Simulation summary

rhombohedral BiCuSeTe [R-3m, rhombohedral]
functional: GAM
unit cell volume (hexagonal axes, 24 atoms): 730.9 Å³

hexagonal NbCoPb [P-62m, hexagonal]
functional: DFT (PBEsol)
unit cell volume (9 atoms): 150.2 Å³

monoclinic Ba2CuMnF9 [P21, monoclinic]
functional: PBE+U
unit cell volume (Z = 2): 405.1 Å³

VBO4 [P-1]
functional: DFT (r2SCAN)
unit cell volume (36 atoms): 425.9 Å³

triclinic Mg2PbGePAs3 [P1, triclinic]
functional: hybrid DFT (HSE06)
unit cell volume: 209.1 Å³
number of atoms in the cell: 8

cubic LiZrCoSi [F-43m, cubic]
functional: DFT (PBEsol)
unit cell volume (Z = 4): 207.6 Å³

tetragonal Hf3Zr2N5 [I4/mmm, tetragonal]
functional: DFT (PBEsol)
unit cell volume: 230.3 Å³
number of atoms in the cell: 20

HfZrGeSiO8 [I-4]
functional: AM05
unit cell volume: 241.7 Å³
number of formula units Z: 2